Computed values

Mg5Se4S [Immm] by DFT (r2SCAN) → high-frequency dielectric constant ε<sub>∞</sub> 5.58, ε<sub>ion</sub> 11.8, refractive index 2.36, birefringence Δn 0.004, below-bandgap Fresnel reflectance 0.164, α<sub>e</sub> 28.7 Å³ per formula unit
CaYCuTe<sub>2</sub>Se [Cmcm] by r2SCAN and r2SCAN+rVV10 → high-frequency dielectric constant ε<sub>∞</sub> 8.72, ε<sub>ion</sub> 9.03, refractive index 2.95, birefringence Δn 0.060, below-bandgap Fresnel reflectance 0.244, α<sub>e</sub> 26.7 Å³ per formula unit